Simulation summary

DFT (r2SCAN) gives U₅C₂PS₂ in R3m a unit cell volume (hexagonal axes) of 585.9 Å³ and a number of atoms in the cell of 30.
DFT (LDA) predicts that SnCd₂SiAs₄ in I4̄2m has a unit cell volume of 403.0 Å³, a number of formula units Z of 2 and a volume per atom of 25.19 Å³.
TPSS gives Mg₂TeS in P4/mmm a volume of the unit cell of 89.65 Å³ and a number of formula units Z of 1.
hybrid DFT (HSE06) gives YNi2GeAs in Fmm2 a unit cell volume of 315.2 Å³ and a number of atoms in the cell of 20.
DFT (LDA) gives In3GaAlSb5 in Cm a volume of the conventional unit cell of 626.8 Å³, a number of formula units Z of 2 and a volume per atom of 31.34 Å³.
DFT (r2SCAN) predicts that Hf₄BN₂ in C2/m has a cell volume V of 196.6 Å³ and a number of formula units Z of 2.
MACE-MPA-0 (machine-learned potential) gives SrSbO₂Cl in P2₁/m a volume of the unit cell (10 atoms) of 217.5 Å³.
DFT (r2SCAN) predicts that AuSn in Pm3̄m has a conventional cell volume of 43.37 Å³, a number of formula units Z of 1 and a volume per atom of 21.68 Å³.
DFT (LDA) predicts that CuIr₂Hf in I4/mmm has a conventional cell volume of 116.6 Å³, a number of atoms in the cell of 8 and a volume per atom of 14.57 Å³.
PBE+U gives LiEu4B3N6 in Im-3m a volume of the unit cell (Z = 2) of 412.4 Å³ and a volume per atom of 14.73 Å³.
DFT (r2SCAN) predicts that ordered ZrSi₁.₂₅Ge₀.₇₅ in Cm has a unit cell volume (24 atoms) of 415.6 Å³.
DFT (r2SCAN) gives CaC₂-II a conventional cell volume (12 atoms) of 193.0 Å³ and a volume per atom of 16.08 Å³.
rigid-ion Morse (force field) predicts that ZrMgO₃ in R3̄ has a volume of the conventional unit cell (hexagonal axes, 30 atoms) of 358.7 Å³.
DFT (r2SCAN) gives Cu₈GdYb₃ in P4̄m2 a cell volume V (Z = 1) of 194.0 Å³.
r2SCAN+rVV10 predicts that Er3GaS6 in Cmc21 has a volume of the conventional unit cell (Z = 4) of 876.8 Å³.
optB86b-vdW predicts that In₂Tl₃Cl₇ in P1 has a cell volume V (Z = 1) of 363.0 Å³ and a volume per atom of 30.25 Å³.
DFT (r2SCAN) predicts that Ag₆Pt₅ in C2/m has a volume of the unit cell (Z = 2) of 357.4 Å³.
DFT-PBEsol gives InGa3N4 in Cm a unit cell volume of 197.6 Å³ and a number of atoms in the cell of 16.
DFT-PBEsol predicts that Cr6FeCoB4 in Amm2 has a unit cell volume of 213.0 Å³ and a number of formula units Z of 2.
DFT (LDA) predicts that AlInScN₃ in C2/m has a unit cell volume of 253.3 Å³ and a number of atoms in the cell of 24.
DFT-PBE predicts that hexagonal LuSi₂ has a conventional cell volume of 54.64 Å³ and a number of atoms in the cell of 3.
MACE-MPA-0 (machine-learned potential) predicts that Al₃InN₂As₂ in Cm (remark: doubtful: it relaxed to a cell whose proportions differ from the given one's by over 8%) has a volume of the conventional unit cell of 273.9 Å³ and a number of formula units Z of 2.
SevenNet-0 (machine-learned potential) gives CuOsLa₂Si₄ in Amm2 a unit-cell volume of 303.8 Å³ and a number of formula units Z of 2.
PET-MAD-S 1.6 (machine-learned potential) predicts that Sn₂Se₃ in R3̄c has a volume of the unit cell (hexagonal axes, Z = 6) of 840.8 Å³.
DFT (LDA) predicts that In₆P₅As in C222 has a cell volume V of 607.9 Å³, a number of atoms in the cell of 24 and a volume per atom of 25.33 Å³.
PET-OMat-S (machine-learned potential) gives TiSe in Pnma a volume of the conventional unit cell of 140.7 Å³ and a number of formula units Z of 4.
r2SCAN+rVV10 gives SnPdS₃ in C2/m a unit cell volume (20 atoms) of 466.3 Å³.
DFT (r2SCAN) predicts that ZnGd in Pm3̄m has a volume of the unit cell (2 atoms) of 46.02 Å³ and a volume per atom of 23.01 Å³.
r2SCAN+D3(BJ)-ATM predicts that ordered In₀.₇₅Al₀.₂₅P₀.₂₅Sb₀.₇₅ in R3m has a volume of the unit cell (hexagonal axes) of 740.4 Å³ and a number of atoms in the cell of 24.
DFT (r2SCAN) gives Al₄Au₈Y in I4/mmm a cell volume of 457.6 Å³, a number of atoms in the cell of 26 and a volume per atom of 17.60 Å³.
hybrid DFT (HSE06) gives BiCu₃Se₄ in I4̄2m a cell volume V (Z = 2) of 377.1 Å³.
DFT (r2SCAN) predicts that TiHfSiS₂ in P4/nmm has a unit cell volume (10 atoms) of 165.5 Å³ and a volume per atom of 16.55 Å³.